{"formula": "CsCl-type AgCd", "xc": "r²SCAN", "cell volume [Å³]": 37.42, "number of atoms in the cell": 2, "volume per atom [Å³]": 18.71}